Calculated properties

crystal, symmetry, system, theory, remark, result
orthorhombic Zn2MgS3, "Imm2, No. 44", "sulfur vacancy, defect at 4d (0, 0.17, 0.26), synthesis conditions under which it forms most readily", r2SCAN with HSE06 band edges, -, ΔEf(q = +2) with the Fermi energy at the VBM -1.52 eV; ΔEf(q = +1) with the Fermi energy at the VBM 0.68 eV; ΔEf(q = 0) with the Fermi energy at the VBM 2.28 eV; ΔEf(q = -1) with the Fermi energy at the VBM 5.55 eV; ΔEf(q = -2) with the Fermi energy at the VBM 9.04 eV
rhombohedral Sc4Ba3O9, "R-3m, No. 166", "oxygen self-interstitial, at the chemical potential limit most favorable to the defect", r2SCAN with HSE06 band edges, further charges may be stable, ΔEf(q = 0) with the Fermi energy at the VBM 2.08 eV; ΔEf(q = -1) with the Fermi energy at the VBM 3.79 eV; ΔEf(q = -2) with the Fermi energy at the VBM 5.62 eV
Y2MgSe4, Fd-3m, "Se vacancy, in the growth that favours it most", r2SCAN+rVV10 with HSE06 band edges, further charges may be stable, ΔEf(q = +2) with the Fermi energy at the VBM -1.44 eV; ΔEf(q = +1) with the Fermi energy at the VBM 0.34 eV; ΔEf(q = 0) with the Fermi energy at the VBM 2.41 eV
orthorhombic GaZnON, "Pca2_1, No. 29", "oxygen vacancy, in equilibrium with the host's decomposition products", r2SCAN with HSE06 band edges, further charges may be stable, ΔEf(q = +2) with the Fermi energy at the VBM -1.21 eV; ΔEf(q = +1) with the Fermi energy at the VBM 0.14 eV; ΔEf(q = 0) with the Fermi energy at the VBM 1.21 eV